Calculated properties

r2SCAN meta-GGA gives Tl3AsSe3 [R3m] a unit cell volume (hexagonal axes) of 632.9 Å³ and a number of atoms in the cell of 21.